Simulation summary

| Formula | Space group | Method | Remark | Net moment per formula unit [μB] |
|---|---|---|---|---|
| F4 Mn1 Pb1 | #88 | PBE+U | - | 0.00 |
| CsGaSe2-mC16 | - | HSEsol | - | 0.00 |
| Cs4Fe2S5 | P-1 | r2SCAN+rVV10 | - | 0.00 |
| Ca2 Mg1 P2 | #36 | r2SCAN+rVV10 | - | 0.00 |
| FeCu3 | P4/mmm | r2SCAN+rVV10 | - | 0.00 |
| Cu1 Fe1 Se2 | #111 | r²SCAN | not the ground state | 3.89 |
| Cr1 Mn1 Rb1 Se3 | #11 | r2SCAN+rVV10 | - | 0.00 |
| As4 Ga4 Te1 Zn1 | #164 | r2SCAN+rVV10 | - | 0.00 |
| Co1 Os1 U2 | #198 | r²SCAN | - | 0.00 |
| P3 Sn1 | #166 | r²SCAN | - | 0.00 |
| Ag4 O4 S1 Te1 | #198 | HSE06 | - | 0.00 |
| MgRh3 | Imm2 | r²SCAN | - | 0.00 |
| B2 ZrRu | Pm-3m | HSE06 | - | 0.00 |
| BiCoFeO5 | Pbam | r2SCAN+U | - | 0.00 |
| Pd5Co | P4/mmm | r²SCAN | not the ground state | 0.00 |
| Ti2CrGa2 | P4/mbm | TM | another spin order may be lower | 1.43 |
| Al1 Co1 Cu4 Pt1 | #6 | PBEsol | another spin order may be lower | 1.53 |
| Bi1 O2 Tl1 | #51 | r2SCAN+rVV10 | - | 0.00 |
| O5 Ru2 | #15 | PBE0 | - | 0.00 |
| Se1 V1 | #194 | PBE | not the ground state | 2.29 |
| Os2 Ta1 Zr1 | #225 | r²SCAN | - | 0.00 |
| Co1 O3 Sr2 | #12 | r²SCAN | the magnetic order is undecided | 2.00 |
| L10 CoNi | - | r²SCAN | - | 2.54 |
| Ti2Mn4Zn3C3 | C2/c | r²SCAN | - | 0.00 |
| Ba2 La1 O6 Rh1 | #225 | HSE06 | - | 2.0 |
| Cr4Al5 | I4/mmm | vdW-DF2 | another spin order may be lower | 2.75 |
| Fe1 Ir7 | #225 | WC | not the ground state | 3.26 |
| Cs1 Nd1 Se2 | #194 | r2SCAN+rVV10 | 4f moments left out | 0.00 |
| Y3Ni4Sn13 | Pm-3n | r2SCAN+U | - | 0.00 |
| C1 Mo1 Ta1 | #129 | r²SCAN | - | 0.00 |
| Sc2Mg2Zr2Nb4CuAl9 | R-3m | PBEsol | - | 0.00 |
| Mg1 O5 V2 | #63 | B3PW91 | other calculations of this phase find no net moment | 2.0 |